Within r²SCAN+SOC, monoclinic PtCr<sub>2</sub>O<sub>8</sub> (space group C2/m) (remark: The undoped crystal's own electrons and holes change the coefficient by 10 μV/K or more up to 10¹⁹ per cm³ at 900 K, and the second set's often at heavier doping and lower temperature too. Those values, of which some even have their sign reversed, hang on the gap, and on giving electrons and holes the same relaxation time. r2SCAN usually makes a gap too narrow. HSE06 gives these bands a gap of 2.12 eV) is found to have an intrinsic Seebeck coefficient at 600 K of -286 μV/K and an intrinsic Seebeck coefficient at 900 K of -207 μV/K. trigonal copper gallium telluride (CuGaTe<sub>2</sub>) (space group P3m1) was studied in r²SCAN+SOC (remark: The undoped crystal's own electrons and holes change the coefficient by 10 μV/K or more up to 10²⁰ per cm³ at 300 K, up to 10²¹ at 600 K and up to 10²¹ at 900 K, and the second set's often at heavier doping and lower temperature too. Those values, of which some even have their sign reversed, hang on the overlap, and on giving electrons and holes the same relaxation time. r2SCAN can close a real gap), where its intrinsic Seebeck coefficient at room temperature equals -43 μV/K, its intrinsic Seebeck coefficient at 600 K equals -72 μV/K and its intrinsic Seebeck coefficient at 900 K equals -80 μV/K. Within r²SCAN+SOC, orthorhombic TaIrSi (space group Pnma) (remark: The undoped crystal's own electrons and holes change the coefficient by 10 μV/K or more up to 10²¹ per cm³ at 300 K, up to 10²¹ at 600 K and up to 10²¹ at 900 K, and the second set's often at heavier doping and lower temperature too. Those values, of which some even have their sign reversed, hang on the overlap, and on giving electrons and holes the same relaxation time. HSE06 gives these bands no gap) is found to have a thermopower S (undoped, a direction, 300 K) of 1 μV/K, a thermopower S (undoped, a direction, 600 K) of -1 μV/K, a thermopower S (undoped, a direction, 900 K) of -4 μV/K, an intrinsic b-axis thermopower at room temperature of -4 μV/K, an intrinsic b-axis thermopower at 600 K of -8 μV/K and an intrinsic b-axis thermopower at 900 K of -10 μV/K. Within DFT-HSE06, rhombohedral KPrTe<sub>2</sub> (space group R-3m) is found to have a thermopower S (undoped, a direction, 900 K) of -110 μV/K and an intrinsic Seebeck coefficient along the c axis at 900 K of -703 μV/K.